Calculations on VAu2 (space group Immm, #71) with LDA yield a net magnetic moment μ of 0.48 μB/atom.

With r2SCAN, we obtain for CaIrGaAl (space group Cmc21, #36) a L* value of 78, a colour parameter a* of 5, a CIE b* of 10 and a chroma (C*ab) of 11.

Calculations on HfTiAu2 (space group P4mm, #99) ((001) plane strained biaxially by -2.25%) with PET-MAD-S 1.6 (machine-learned potential) yield a softest optical mode frequency at q = 0 (negative if unstable) of 100.3 cm-1.

Calculations on ZnTi(SO4)3 (space group R3c, #161) with r2SCAN yield a distance between the nearest sulfur and oxygen atoms of 1.44 Å, a distance between the nearest titanium and oxygen atoms of 1.93 Å and a distance between the nearest zinc and oxygen atoms of 2.06 Å.

Calculations on chalcopyrite BeGeAs2 (evaluated at temperature T = 600 K) with r2SCAN yield a cubic anharmonic force as a percentage of the harmonic force at classical thermal displacements of 21, a percentage share of four-phonon interactions in the scattering of heat-conducting phonons of 13 and a coherences' conductivity κC as a percentage of total lattice thermal conductivity of 1.

With r²SCAN+U, we obtain for ZnWO3 (space group C2/c) a net magnetic moment μ of 0.00 μB/atom.

With HSE06, we obtain for scandium fluoride (space group Pnna, #52) a calculated band gap of 8.97 eV.

Calculations on YSc3Mg3 (space group P63/m, #176) with r2SCAN yield a principal component of the electric field gradient at the yttrium site of 1.67 ×10²¹ V/m², a quadrupole asymmetry parameter for yttrium of 0.00, a principal component of the electric field gradient at the scandium site of -0.88 ×10²¹ V/m², a quadrupole asymmetry parameter for scandium of 0.76, a Sc NQCC (absolute value) of 4.66 MHz and a frequency of the uppermost Sc NQR line of 0.936 MHz.

Calculations on GdBO3 (space group C2/c) (at 300 K) with r2SCAN yield a frequency at which the normalised accumulated lattice thermal conductivity for 100 nm crystallites reaches 50% of 72 cm-1 and a frequency at which the normalised accumulated lattice thermal conductivity for 100 nm crystallites reaches 90% of 233 cm-1.

Calculations on orthorhombic palladium diselenide with HSE06+SOC yield an intrinsic electrical conductivity in the c direction divided by the relaxation time at 300 K of 8.3e-05 ×10¹⁸ per Ω m s, an intrinsic electrical conductivity in the c direction divided by the relaxation time at 600 K of 0.051 ×10¹⁸ per Ω m s and an intrinsic electrical conductivity in the c direction divided by the relaxation time at 900 K of 0.55 ×10¹⁸ per Ω m s.

Calculations on BiRhSbO6 (space group P-31c) with r2SCAN yield a mean Rh spin magnetic moment including the spin polarization it induces of 0.92 Bohr magnetons.

Calculations on TaC10N2H10Cl4 (space group C2/m, #12) with HSE06 yield a calculated band gap of 1.41 eV.